First-principles data

K2Cd2O3 (P21/c) by r²SCAN+SOC (remark: The undoped crystal's own electrons and holes change the coefficient by 10 μV/K or more up to 10¹⁸ per cm³ at 900 K, and the second set's often at heavier doping and lower temperature too. Those values hang on the gap, and on giving electrons and holes the same relaxation time. r2SCAN usually makes a gap too narrow. HSE06 gives these bands a gap of 1.93 eV) -> undoped electrical conductivity over relaxation time along the best-conducting direction at 600 K 0.00022 ×10¹⁸ per Ω m s, undoped electrical conductivity over relaxation time along the best-conducting direction at 900 K 0.015 ×10¹⁸ per Ω m s, undoped σ/τ along the second-best conducting axis at 600 K 0.00021 ×10¹⁸ per Ω m s, undoped σ/τ along the second-best conducting axis at 900 K 0.014 ×10¹⁸ per Ω m s, intrinsic conductivity per relaxation time σ/τ at 600 K along the least conductive axis 0.00017 ×10¹⁸ per Ω m s, intrinsic conductivity per relaxation time σ/τ at 900 K along the least conductive axis 0.012 ×10¹⁸ per Ω m s
Zr<sub>2</sub>Pt<sub>2</sub>InSb (I-42d) by r²SCAN+SOC (remark: The undoped crystal's own electrons and holes change the coefficient by 10 μV/K or more up to 10¹⁹ per cm³ at 900 K, and the second set's often at heavier doping and lower temperature too. Those values hang on the gap, and on giving electrons and holes the same relaxation time. HSE06 gives these bands a gap of 1.16 eV) -> σ/τ (undoped, 600 K) 0.00083 ×10¹⁸ per Ω m s, σ/τ (undoped, 900 K) 0.033 ×10¹⁸ per Ω m s
HfNiSi (Pnma) by r²SCAN+SOC (remark: The undoped crystal's own electrons and holes change the coefficient by 10 μV/K or more up to 10²⁰ per cm³ at 300 K, up to 10²¹ at 600 K and up to 10²¹ at 900 K, and the second set's often at heavier doping and lower temperature too. Those values, of which some even have their sign reversed, hang on the overlap, and on giving electrons and holes the same relaxation time. HSE06 gives these bands no gap) -> intrinsic a-axis conductivity per unit relaxation time (σ<sub>a</sub>/τ) at T = 300 K 20 ×10¹⁸ per Ω m s, intrinsic a-axis conductivity per unit relaxation time (σ<sub>a</sub>/τ) at T = 600 K 24 ×10¹⁸ per Ω m s, intrinsic a-axis conductivity per unit relaxation time (σ<sub>a</sub>/τ) at T = 900 K 29 ×10¹⁸ per Ω m s, undoped electrical conductivity over relaxation time along the b axis at 300 K 29 ×10¹⁸ per Ω m s, undoped electrical conductivity over relaxation time along the b axis at 600 K 37 ×10¹⁸ per Ω m s, undoped electrical conductivity over relaxation time along the b axis at 900 K 48 ×10¹⁸ per Ω m s
TiGeO<sub>4</sub> (Cmmm) by r²SCAN+SOC -> intrinsic a-axis conductivity per unit relaxation time (σ<sub>a</sub>/τ) at T = 900 K 0.00012 ×10¹⁸ per Ω m s, undoped electrical conductivity over relaxation time along the b axis at 900 K 0.00010 ×10¹⁸ per Ω m s, c-axis electrical conductivity per relaxation time σ/τ of the undoped material at 900 K 0.00017 ×10¹⁸ per Ω m s
chalcopyrite InAlAs2 (I-42d) by HSE06+SOC -> σ/τ (undoped, 900 K) 0.00023 ×10¹⁸ per Ω m s
ZrSe<sub>5</sub> (Cmcm) by r²SCAN+SOC (remark: The undoped crystal's own electrons and holes change the coefficient by 10 μV/K or more up to 10¹⁸ per cm³ at 300 K, up to 10¹⁹ at 600 K and up to 10²⁰ at 900 K, and the second set's often at heavier doping and lower temperature too. Those values, of which some even have their sign reversed, hang on the gap, and on giving electrons and holes the same relaxation time. r2SCAN usually makes a gap too narrow. HSE06 gives these bands a gap of 0.19 eV) -> intrinsic a-axis conductivity per unit relaxation time (σ<sub>a</sub>/τ) at T = 300 K 1.0 ×10¹⁸ per Ω m s, intrinsic a-axis conductivity per unit relaxation time (σ<sub>a</sub>/τ) at T = 600 K 8.5 ×10¹⁸ per Ω m s, intrinsic a-axis conductivity per unit relaxation time (σ<sub>a</sub>/τ) at T = 900 K 20 ×10¹⁸ per Ω m s, undoped electrical conductivity over relaxation time along the b axis at 300 K 0.0050 ×10¹⁸ per Ω m s, undoped electrical conductivity over relaxation time along the b axis at 600 K 0.040 ×10¹⁸ per Ω m s, undoped electrical conductivity over relaxation time along the b axis at 900 K 0.091 ×10¹⁸ per Ω m s
cubic Na3PSe4 (I-43m) by r²SCAN+SOC -> σ/τ (undoped, 900 K) 0.00066 ×10¹⁸ per Ω m s
CaMgGe (Pnma) by HSE06+SOC -> intrinsic a-axis conductivity per unit relaxation time (σ<sub>a</sub>/τ) at T = 300 K 0.015 ×10¹⁸ per Ω m s, intrinsic a-axis conductivity per unit relaxation time (σ<sub>a</sub>/τ) at T = 600 K 0.45 ×10¹⁸ per Ω m s, intrinsic a-axis conductivity per unit relaxation time (σ<sub>a</sub>/τ) at T = 900 K 1.7 ×10¹⁸ per Ω m s, undoped electrical conductivity over relaxation time along the b axis at 900 K 1.6 ×10¹⁸ per Ω m s
Cu<sub>2</sub>MoTe<sub>4</sub> (I-42m) by r²SCAN+SOC (remark: The undoped crystal's own electrons and holes change the coefficient by 10 μV/K or more up to 10¹⁹ per cm³ at 600 K and up to 10²⁰ at 900 K, and the second set's often at heavier doping and lower temperature too. Those values hang on the gap, and on giving electrons and holes the same relaxation time. r2SCAN usually makes a gap too narrow. HSE06 gives these bands a gap of 0.71 eV) -> σ/τ (undoped, 300 K) 0.00071 ×10¹⁸ per Ω m s, σ/τ (undoped, 600 K) 0.13 ×10¹⁸ per Ω m s, σ/τ (undoped, 900 K) 0.96 ×10¹⁸ per Ω m s
Cu<sub>4</sub>TiS<sub>4</sub> (I-42m) by r²SCAN+SOC -> intrinsic a-axis conductivity per unit relaxation time (σ<sub>a</sub>/τ) at T = 900 K 0.00091 ×10¹⁸ per Ω m s, c-axis electrical conductivity per relaxation time σ/τ of the undoped material at 900 K 0.0012 ×10¹⁸ per Ω m s
In<sub>4</sub>As<sub>3</sub>P (Pmm2) by r²SCAN+SOC (remark: The undoped crystal's own electrons and holes change the coefficient by 10 μV/K or more up to 10¹⁸ per cm³ at 600 K and up to 10¹⁹ at 900 K, and the second set's often at heavier doping and lower temperature too. Those values, of which some even have their sign reversed, hang on the gap, and on giving electrons and holes the same relaxation time. r2SCAN usually makes a gap too narrow. HSE06 gives these bands a gap of 0.59 eV) -> c-axis electrical conductivity per relaxation time σ/τ of the undoped material at 600 K 0.17 ×10¹⁸ per Ω m s, c-axis electrical conductivity per relaxation time σ/τ of the undoped material at 900 K 0.70 ×10¹⁸ per Ω m s
HgZnSe2 (Pna21) by r²SCAN+SOC (remark: The undoped crystal's own electrons and holes change the coefficient by 10 μV/K or more up to 10¹⁸ per cm³ at 600 K and up to 10¹⁹ at 900 K, and the second set's often at heavier doping and lower temperature too. Those values, of which some even have their sign reversed, hang on the gap, and on giving electrons and holes the same relaxation time. r2SCAN usually makes a gap too narrow. HSE06 gives these bands a gap of 0.97 eV) -> intrinsic a-axis conductivity per unit relaxation time (σ<sub>a</sub>/τ) at T = 600 K 0.038 ×10¹⁸ per Ω m s, intrinsic a-axis conductivity per unit relaxation time (σ<sub>a</sub>/τ) at T = 900 K 0.29 ×10¹⁸ per Ω m s, undoped electrical conductivity over relaxation time along the b axis at 900 K 0.30 ×10¹⁸ per Ω m s
Cu<sub>2</sub>ZnSiTe<sub>3</sub>S (Cm) by r²SCAN+SOC (remark: The undoped crystal's own electrons and holes change the coefficient by 10 μV/K or more up to 10¹⁸ per cm³ at 600 K and up to 10¹⁹ at 900 K, and the second set's often at heavier doping and lower temperature too. Those values, of which some even have their sign reversed, hang on the gap, and on giving electrons and holes the same relaxation time. r2SCAN usually makes a gap too narrow. HSE06 gives these bands a gap of 1.02 eV) -> σ/τ (undoped, 300 K) 7.5e-05 ×10¹⁸ per Ω m s, σ/τ (undoped, 600 K) 0.026 ×10¹⁸ per Ω m s, σ/τ (undoped, 900 K) 0.26 ×10¹⁸ per Ω m s
Sr<sub>2</sub>MgAsP (Cmc2<sub>1</sub>) by HSE06+SOC -> σ/τ (undoped, 900 K) 8.6e-05 ×10¹⁸ per Ω m s
La<sub>2</sub>Cu<sub>2</sub>O<sub>2</sub>SeS (P4mm) by r²SCAN+SOC -> σ/τ (undoped, 900 K) 7.4e-05 ×10¹⁸ per Ω m s
Ag<sub>2</sub>HgGeSeS<sub>3</sub> (Cm) by HSE06+SOC -> undoped electrical conductivity over relaxation time along the best-conducting direction at 600 K 0.00028 ×10¹⁸ per Ω m s, undoped electrical conductivity over relaxation time along the best-conducting direction at 900 K 0.015 ×10¹⁸ per Ω m s, undoped σ/τ along the second-best conducting axis at 600 K 0.00024 ×10¹⁸ per Ω m s, undoped σ/τ along the second-best conducting axis at 900 K 0.014 ×10¹⁸ per Ω m s, intrinsic conductivity per relaxation time σ/τ at 600 K along the least conductive axis 0.00021 ×10¹⁸ per Ω m s, intrinsic conductivity per relaxation time σ/τ at 900 K along the least conductive axis 0.012 ×10¹⁸ per Ω m s
Cu2ZnSnSe2S2 (Fmm2) by r²SCAN+SOC (remark: The undoped crystal's own electrons and holes change the coefficient by 10 μV/K or more up to 10¹⁸ per cm³ at 300 K, up to 10¹⁹ at 600 K and up to 10²⁰ at 900 K, and the second set's often at heavier doping and lower temperature too. Those values, of which some even have their sign reversed, hang on the gap, and on giving electrons and holes the same relaxation time. r2SCAN usually makes a gap too narrow. HSE06 gives these bands a gap of 0.82 eV) -> intrinsic a-axis conductivity per unit relaxation time (σ<sub>a</sub>/τ) at T = 300 K 0.095 ×10¹⁸ per Ω m s, intrinsic a-axis conductivity per unit relaxation time (σ<sub>a</sub>/τ) at T = 600 K 0.82 ×10¹⁸ per Ω m s, intrinsic a-axis conductivity per unit relaxation time (σ<sub>a</sub>/τ) at T = 900 K 2.3 ×10¹⁸ per Ω m s, undoped electrical conductivity over relaxation time along the b axis at 300 K 0.065 ×10¹⁸ per Ω m s, undoped electrical conductivity over relaxation time along the b axis at 600 K 0.67 ×10¹⁸ per Ω m s, undoped electrical conductivity over relaxation time along the b axis at 900 K 2.0 ×10¹⁸ per Ω m s
Ba3Ag2Te4 (C2/m) by r²SCAN+SOC -> undoped electrical conductivity over relaxation time along the best-conducting direction at 900 K 0.00098 ×10¹⁸ per Ω m s, undoped σ/τ along the second-best conducting axis at 900 K 0.00051 ×10¹⁸ per Ω m s, intrinsic conductivity per relaxation time σ/τ at 900 K along the least conductive axis 0.00024 ×10¹⁸ per Ω m s
AgCd<sub>2</sub>GaTe<sub>4</sub> (I-42m) by HSE06+SOC -> σ/τ (undoped, 600 K) 3e-05 ×10¹⁸ per Ω m s, σ/τ (undoped, 900 K) 0.0026 ×10¹⁸ per Ω m s
As<sub>2</sub>SeS<sub>2</sub> (P2<sub>1</sub>/c) by r²SCAN+SOC (remark: The undoped crystal's own electrons and holes change the coefficient by 10 μV/K or more up to 10¹⁸ per cm³ at 900 K, and the second set's often at heavier doping and lower temperature too. Those values hang on the gap, and on giving electrons and holes the same relaxation time. r2SCAN usually makes a gap too narrow. HSE06 gives these bands a gap of 1.80 eV) -> σ/τ (undoped, 600 K) 2.8e-05 ×10¹⁸ per Ω m s, σ/τ (undoped, 900 K) 0.0032 ×10¹⁸ per Ω m s
K2Se3 (Cmc21) by r²SCAN+SOC (remark: The undoped crystal's own electrons and holes change the coefficient by 10 μV/K or more up to 10¹⁹ per cm³ at 900 K, and the second set's often at heavier doping and lower temperature too. Those values, of which some even have their sign reversed, hang on the gap, and on giving electrons and holes the same relaxation time. r2SCAN usually makes a gap too narrow. HSE06 gives these bands a gap of 1.49 eV) -> intrinsic a-axis conductivity per unit relaxation time (σ<sub>a</sub>/τ) at T = 600 K 0.0027 ×10¹⁸ per Ω m s, intrinsic a-axis conductivity per unit relaxation time (σ<sub>a</sub>/τ) at T = 900 K 0.099 ×10¹⁸ per Ω m s, undoped electrical conductivity over relaxation time along the b axis at 600 K 0.00014 ×10¹⁸ per Ω m s, undoped electrical conductivity over relaxation time along the b axis at 900 K 0.0041 ×10¹⁸ per Ω m s, c-axis electrical conductivity per relaxation time σ/τ of the undoped material at 600 K 0.0015 ×10¹⁸ per Ω m s, c-axis electrical conductivity per relaxation time σ/τ of the undoped material at 900 K 0.053 ×10¹⁸ per Ω m s
LuBi<sub>2</sub>O<sub>4</sub>Cl (P4/mmm) by r²SCAN+SOC -> intrinsic a-axis conductivity per unit relaxation time (σ<sub>a</sub>/τ) at T = 900 K 0.00033 ×10¹⁸ per Ω m s, c-axis electrical conductivity per relaxation time σ/τ of the undoped material at 900 K 0.00017 ×10¹⁸ per Ω m s
Sr2MgSbAs (Cmc21) by r²SCAN+SOC -> σ/τ (undoped, 600 K) 6e-05 ×10¹⁸ per Ω m s, σ/τ (undoped, 900 K) 0.0048 ×10¹⁸ per Ω m s
K<sub>3</sub>BaCu<sub>7</sub>S<sub>6</sub> (C2/m) by r²SCAN+SOC (remark: The undoped crystal's own electrons and holes change the coefficient by 10 μV/K or more up to 10¹⁸ per cm³ at 300 K, up to 10¹⁹ at 600 K and up to 10²⁰ at 900 K, and the second set's often at heavier doping and lower temperature too. Those values, of which some even have their sign reversed, hang on the gap, and on giving electrons and holes the same relaxation time. r2SCAN usually makes a gap too narrow. HSE06 gives these bands a gap of 1.12 eV) -> undoped electrical conductivity over relaxation time along the best-conducting direction at 300 K 0.010 ×10¹⁸ per Ω m s, undoped electrical conductivity over relaxation time along the best-conducting direction at 600 K 0.56 ×10¹⁸ per Ω m s, undoped electrical conductivity over relaxation time along the best-conducting direction at 900 K 2.5 ×10¹⁸ per Ω m s, undoped σ/τ along the second-best conducting axis at 300 K 0.010 ×10¹⁸ per Ω m s, undoped σ/τ along the second-best conducting axis at 600 K 0.55 ×10¹⁸ per Ω m s, undoped σ/τ along the second-best conducting axis at 900 K 2.4 ×10¹⁸ per Ω m s